First-principles data

## CoRhGe [P4/nmm]
r2SCAN results
log moment slope with log volume: 0.48
hydrostatic bulk modulus: 196 GPa

## Fe4Al3B2 [P4/mmm, #123]
r2SCAN results
log moment slope with log volume: 4.71
hydrostatic bulk modulus: 188 GPa

## Ba5Pt2In [I4/mcm]
r2SCAN results
log moment slope with log volume: 0.79
hydrostatic bulk modulus: 26.7 GPa

## Ta2Co3Ge [P6_3/mmc, #194]
r2SCAN results
log moment slope with log volume: 10.7
hydrostatic bulk modulus: 218 GPa

## MgMn2Rh3 [P4/mmm, #123]
r2SCAN results
log moment slope with log volume: 0.49
hydrostatic bulk modulus: 155 GPa

## ScZr2Rh [P4mm, #99]
r2SCAN results
log moment slope with log volume: 0.21
hydrostatic bulk modulus: 102 GPa

## ordered Ti3In0.75Ga0.25 [P4/mmm, #123]
r2SCAN results
log moment slope with log volume: 0.80
hydrostatic bulk modulus: 102 GPa